DFT results

When triclinic Ni3V2O6 (space group P-1) is calculated with r2SCAN+U, the volume of the unit cell (11 atoms) is 109.3 Å³. We ran DFT-PBEsol on B2 NbRu (space group Pm-3m) and found that its cell volume V (2 atoms) is 30.88 Å³.